Compound, Space group, Functional, Calculated least direct gap [eV], Calculated band gap with spin-orbit coupling [eV], Calculated least direct gap with spin-orbit coupling [eV]
HgK₆S₄, "P6₃mc, no. 186", hybrid DFT (HSE06), 2.66, 2.65, 2.65
SrRbBr₃, "R3̄, no. 148", hybrid DFT (HSE06), 5.76, 5.61, 5.61
GaAuI₃Br, "P1, no. 1", hybrid DFT (HSE06), 3.19, 2.93, 3.11
Rb₆IBr₅, "C2/m, no. 12", hybrid DFT (HSE06), 5.19, 4.93, 4.93